| Formula | Symmetry | Theory | Remark | Result |
|---|---|---|---|---|
| ordered Sr1.5Ca1.5Ag2 | Amm2, #38 | r²SCAN | - | optical dielectric constant (real part, 633 nm) -9.7; optical dielectric constant (imaginary part, 633 nm) 6.7 |
| BaZnOTe | Cmcm, #63 | r²SCAN | doubtful | electron effective mass 0.35 mₑ |